Crystal & Symmetry & Theory & Result \\
\hline
Cs$_7$NbBi$_2$Sb$_2$ & Pmn2$_1$ & r2SCAN+rVV10 & cell volume V (24 atoms) 1136 Å³ \\
NiAs-type ScTe & P63/mmc & SevenNet-0 (machine-learned potential) & volume of the unit cell (4 atoms) 102.4 Å³ \\
Nb$_8$Se$_3$S & I4mm & rVV10 & conventional cell volume 466.1 Å³; number of formula units Z 2 \\
InGaAl2N4 & P-4m2 & PBE & unit cell volume 97.06 Å³; number of atoms in the cell 8 \\
In5C3N & P63mc & PBEsol & cell volume 297.3 Å³; number of atoms in the cell 18 \\
Zr5TiO2 & Pmm2 & PBEsol & unit cell volume 132.3 Å³; number of formula units Z 1 \\
ordered Si$_{0.5}$Ge$_{0.5}$ & P6$_3$/mmc & SCAN & unit cell volume (4 atoms) 70.93 Å³; volume per atom 17.73 Å³ \\
Ba$_3$V$_6$O$_{17}$(O$_2$) & P1 & r2SCAN & cell volume (Z = 1) 430.1 Å³ \\
H2SO3 & P1 & vdW-DF-cx & unit cell volume (12 atoms) 126.5 Å³ \\
In6WO12 & R-3 & PBEsol & conventional cell volume (hexagonal axes) 698.6 Å³; number of atoms in the cell 57 \\
CaCdSb & P$\bar{6}$2m & LDA & conventional cell volume (9 atoms) 231.2 Å³ \\
InAlPAs & Cc & PBEsol & unit cell volume 383.6 Å³; number of formula units Z 4 \\